DFT results

r2SCAN+rVV10 gives amorphous Ga18As6Te76 (remark: a learned potential made the glass) a harmonic heat capacity (500 K) of 0.216 J/(g K) and a harmonic heat capacity (600 K) of 0.217 J/(g K).

r²SCAN gives amorphous Co0.62Fe0.14Ni0.07B0.17 alloy (remark: a learned potential made the glass) a harmonic heat capacity (500 K) of 0.471 J/(g K) and a harmonic heat capacity (600 K) of 0.478 J/(g K).

r2SCAN+rVV10 predicts that amorphous Si56La36Ti8 oxide (remark: a learned potential made the glass) has a harmonic heat capacity (100 K) of 0.209 J/(g K), a harmonic heat capacity (150 K) of 0.304 J/(g K), a harmonic heat capacity (200 K) of 0.379 J/(g K), a harmonic heat capacity (250 K) of 0.438 J/(g K), a harmonic heat capacity (300 K) of 0.486 J/(g K) and a harmonic heat capacity (400 K) of 0.554 J/(g K).

r2SCAN+rVV10 gives a-Ti0.57La0.31Al0.12O1.78 (remark: a learned potential made the glass) a harmonic heat capacity (500 K) of 0.602 J/(g K) and a harmonic heat capacity (600 K) of 0.623 J/(g K).

r²SCAN gives amorphous W68Si32 (remark: a learned potential made the glass) a harmonic heat capacity (100 K) of 0.107 J/(g K), a harmonic heat capacity (150 K) of 0.135 J/(g K), a harmonic heat capacity (200 K) of 0.152 J/(g K), a harmonic heat capacity (250 K) of 0.162 J/(g K), a harmonic heat capacity (300 K) of 0.169 J/(g K) and a harmonic heat capacity (400 K) of 0.176 J/(g K).

r2SCAN+rVV10 predicts that a-Ta0.58La0.42O2.08 (remark: a learned potential made the glass) has a harmonic heat capacity (500 K) of 0.351 J/(g K) and a harmonic heat capacity (600 K) of 0.362 J/(g K).

r2SCAN+rVV10 predicts that a-Si0.48Al0.32B0.2O1.74 (remark: a learned potential made the glass) has a harmonic heat capacity (100 K) of 0.273 J/(g K), a harmonic heat capacity (150 K) of 0.431 J/(g K), a harmonic heat capacity (200 K) of 0.566 J/(g K), a harmonic heat capacity (250 K) of 0.680 J/(g K), a harmonic heat capacity (300 K) of 0.776 J/(g K) and a harmonic heat capacity (400 K) of 0.922 J/(g K).

r2SCAN+rVV10 predicts that amorphous Si65Ge15B11La9 oxide (remark: a learned potential made the glass) has a harmonic heat capacity (500 K) of 0.784 J/(g K) and a harmonic heat capacity (600 K) of 0.832 J/(g K).

r2SCAN+rVV10 gives amorphous Si89B11 at 2.267 g/cm³ (remark: a learned potential made the glass) a harmonic heat capacity (100 K) of 0.306 J/(g K), a harmonic heat capacity (150 K) of 0.480 J/(g K), a harmonic heat capacity (200 K) of 0.609 J/(g K), a harmonic heat capacity (250 K) of 0.697 J/(g K), a harmonic heat capacity (300 K) of 0.758 J/(g K) and a harmonic heat capacity (400 K) of 0.831 J/(g K).

r2SCAN+rVV10 gives a-Si0.21Te0.49Se0.3 (remark: a learned potential made the glass) a harmonic heat capacity (500 K) of 0.263 J/(g K) and a harmonic heat capacity (600 K) of 0.265 J/(g K).

r2SCAN+rVV10 gives a-Ga0.24Se0.76 (remark: a learned potential made the glass) a harmonic heat capacity (100 K) of 0.225 J/(g K), a harmonic heat capacity (150 K) of 0.269 J/(g K), a harmonic heat capacity (200 K) of 0.291 J/(g K), a harmonic heat capacity (250 K) of 0.302 J/(g K), a harmonic heat capacity (300 K) of 0.309 J/(g K) and a harmonic heat capacity (400 K) of 0.316 J/(g K).

r²SCAN predicts that amorphous Zr0.69Ca0.19B0.07P0.05 alloy (remark: a learned potential made the glass; the alloy has partly unmixed) has a harmonic heat capacity (500 K) of 0.334 J/(g K) and a harmonic heat capacity (600 K) of 0.336 J/(g K).

r2SCAN+rVV10 gives a-Sn0.14Ge0.17Se0.69 (remark: a learned potential made the glass) a harmonic heat capacity (100 K) of 0.209 J/(g K), a harmonic heat capacity (150 K) of 0.248 J/(g K), a harmonic heat capacity (200 K) of 0.267 J/(g K), a harmonic heat capacity (250 K) of 0.278 J/(g K), a harmonic heat capacity (300 K) of 0.284 J/(g K) and a harmonic heat capacity (400 K) of 0.290 J/(g K).

r2SCAN+rVV10 predicts that amorphous Ge50Sb10Sn5Te35 (remark: a learned potential made the glass) has a harmonic heat capacity (100 K) of 0.189 J/(g K), a harmonic heat capacity (150 K) of 0.218 J/(g K), a harmonic heat capacity (200 K) of 0.231 J/(g K), a harmonic heat capacity (250 K) of 0.238 J/(g K), a harmonic heat capacity (300 K) of 0.242 J/(g K) and a harmonic heat capacity (400 K) of 0.246 J/(g K).

r2SCAN+rVV10 gives a-Ge0.31Sb0.22Se0.47 (remark: a learned potential made the glass) a harmonic heat capacity (100 K) of 0.209 J/(g K), a harmonic heat capacity (150 K) of 0.245 J/(g K), a harmonic heat capacity (200 K) of 0.262 J/(g K), a harmonic heat capacity (250 K) of 0.271 J/(g K), a harmonic heat capacity (300 K) of 0.276 J/(g K) and a harmonic heat capacity (400 K) of 0.281 J/(g K).

r2SCAN+rVV10 predicts that amorphous Hf86Ti14 oxide (remark: a learned potential made the glass) has a harmonic heat capacity (100 K) of 0.120 J/(g K), a harmonic heat capacity (150 K) of 0.181 J/(g K), a harmonic heat capacity (200 K) of 0.230 J/(g K), a harmonic heat capacity (250 K) of 0.266 J/(g K), a harmonic heat capacity (300 K) of 0.293 J/(g K) and a harmonic heat capacity (400 K) of 0.327 J/(g K).

r²SCAN predicts that amorphous Co0.74B0.19C0.07 alloy (remark: a learned potential made the glass) has a harmonic heat capacity (100 K) of 0.219 J/(g K), a harmonic heat capacity (150 K) of 0.318 J/(g K), a harmonic heat capacity (200 K) of 0.381 J/(g K), a harmonic heat capacity (250 K) of 0.422 J/(g K), a harmonic heat capacity (300 K) of 0.450 J/(g K) and a harmonic heat capacity (400 K) of 0.484 J/(g K).

r2SCAN+rVV10 predicts that amorphous Al35Hf24Si24Zr17 oxynitride with 9% N (remark: a learned potential made the glass) has a harmonic heat capacity (500 K) of 0.566 J/(g K) and a harmonic heat capacity (600 K) of 0.594 J/(g K).

r2SCAN+rVV10 predicts that a-Zr0.51Al0.3Y0.19O1.75 (remark: a learned potential made the glass) has a harmonic heat capacity (100 K) of 0.183 J/(g K), a harmonic heat capacity (150 K) of 0.296 J/(g K), a harmonic heat capacity (200 K) of 0.387 J/(g K), a harmonic heat capacity (250 K) of 0.456 J/(g K), a harmonic heat capacity (300 K) of 0.506 J/(g K) and a harmonic heat capacity (400 K) of 0.571 J/(g K).

r2SCAN+rVV10 predicts that amorphous Si59Sr33Ca8 oxynitride with 49% N (remark: a learned potential made the glass) has a harmonic heat capacity (100 K) of 0.224 J/(g K), a harmonic heat capacity (150 K) of 0.333 J/(g K), a harmonic heat capacity (200 K) of 0.423 J/(g K), a harmonic heat capacity (250 K) of 0.495 J/(g K), a harmonic heat capacity (300 K) of 0.554 J/(g K) and a harmonic heat capacity (400 K) of 0.639 J/(g K).

r2SCAN+rVV10 gives amorphous Sn52Ga24Zn24 oxide (remark: a learned potential made the glass) a harmonic heat capacity (100 K) of 0.177 J/(g K), a harmonic heat capacity (150 K) of 0.262 J/(g K), a harmonic heat capacity (200 K) of 0.329 J/(g K), a harmonic heat capacity (250 K) of 0.379 J/(g K), a harmonic heat capacity (300 K) of 0.415 J/(g K) and a harmonic heat capacity (400 K) of 0.462 J/(g K).

r2SCAN+rVV10 predicts that a-Ge0.29As0.22Se0.27S0.22 (remark: a learned potential made the glass) has a harmonic heat capacity (500 K) of 0.368 J/(g K) and a harmonic heat capacity (600 K) of 0.371 J/(g K).

r2SCAN+rVV10 gives amorphous Zn56Sn44 oxide (remark: a learned potential made the glass) a harmonic heat capacity (100 K) of 0.191 J/(g K), a harmonic heat capacity (150 K) of 0.277 J/(g K), a harmonic heat capacity (200 K) of 0.342 J/(g K), a harmonic heat capacity (250 K) of 0.390 J/(g K), a harmonic heat capacity (300 K) of 0.424 J/(g K) and a harmonic heat capacity (400 K) of 0.468 J/(g K).

r2SCAN+rVV10 predicts that a-Ge0.36P0.11Se0.53 (remark: a learned potential made the glass) has a harmonic heat capacity (100 K) of 0.227 J/(g K), a harmonic heat capacity (150 K) of 0.277 J/(g K), a harmonic heat capacity (200 K) of 0.303 J/(g K), a harmonic heat capacity (250 K) of 0.318 J/(g K), a harmonic heat capacity (300 K) of 0.327 J/(g K) and a harmonic heat capacity (400 K) of 0.336 J/(g K).

r2SCAN+rVV10 gives a-Si0.65La0.18Ti0.11Zr0.06O1.91 (remark: a learned potential made the glass) a harmonic heat capacity (100 K) of 0.224 J/(g K), a harmonic heat capacity (150 K) of 0.336 J/(g K), a harmonic heat capacity (200 K) of 0.427 J/(g K), a harmonic heat capacity (250 K) of 0.501 J/(g K), a harmonic heat capacity (300 K) of 0.561 J/(g K) and a harmonic heat capacity (400 K) of 0.649 J/(g K).

r2SCAN+rVV10 gives amorphous aluminum silicon oxynitride (Si/(Al+Si) = 0.4, N/(N+O) = 0.31) (remark: a learned potential made the glass) a harmonic heat capacity (100 K) of 0.209 J/(g K), a harmonic heat capacity (150 K) of 0.374 J/(g K), a harmonic heat capacity (200 K) of 0.522 J/(g K), a harmonic heat capacity (250 K) of 0.647 J/(g K), a harmonic heat capacity (300 K) of 0.749 J/(g K) and a harmonic heat capacity (400 K) of 0.897 J/(g K).

r2SCAN+rVV10 predicts that amorphous lanthanum silicon aluminum oxynitride (Si/(La+Si+Al) = 0.36, Al/(La+Si+Al) = 0.05, N/(N+O) = 0.21) (remark: a learned potential made the glass) has a harmonic heat capacity (100 K) of 0.181 J/(g K), a harmonic heat capacity (150 K) of 0.258 J/(g K), a harmonic heat capacity (200 K) of 0.316 J/(g K), a harmonic heat capacity (250 K) of 0.360 J/(g K), a harmonic heat capacity (300 K) of 0.393 J/(g K) and a harmonic heat capacity (400 K) of 0.440 J/(g K).

r²SCAN gives amorphous Co0.69Fe0.17Ta0.14 alloy (remark: a learned potential made the glass; some cells are partly ordered) a harmonic heat capacity (100 K) of 0.191 J/(g K), a harmonic heat capacity (150 K) of 0.251 J/(g K), a harmonic heat capacity (200 K) of 0.281 J/(g K), a harmonic heat capacity (250 K) of 0.297 J/(g K), a harmonic heat capacity (300 K) of 0.306 J/(g K) and a harmonic heat capacity (400 K) of 0.316 J/(g K).

r2SCAN+rVV10 gives amorphous Zr62Ti38 oxide (remark: a learned potential made the glass) a harmonic heat capacity (100 K) of 0.191 J/(g K), a harmonic heat capacity (150 K) of 0.309 J/(g K), a harmonic heat capacity (200 K) of 0.402 J/(g K), a harmonic heat capacity (250 K) of 0.472 J/(g K), a harmonic heat capacity (300 K) of 0.522 J/(g K) and a harmonic heat capacity (400 K) of 0.586 J/(g K).

r2SCAN+rVV10 gives amorphous Ge20Te50Se25S5 (remark: a learned potential made the glass) a harmonic heat capacity (500 K) of 0.246 J/(g K) and a harmonic heat capacity (600 K) of 0.247 J/(g K).

r2SCAN+rVV10 gives amorphous Si58N33O9 at 2.595 g/cm³ (remark: a learned potential made the glass) a harmonic heat capacity (100 K) of 0.221 J/(g K), a harmonic heat capacity (150 K) of 0.382 J/(g K), a harmonic heat capacity (200 K) of 0.518 J/(g K), a harmonic heat capacity (250 K) of 0.629 J/(g K), a harmonic heat capacity (300 K) of 0.717 J/(g K) and a harmonic heat capacity (400 K) of 0.842 J/(g K).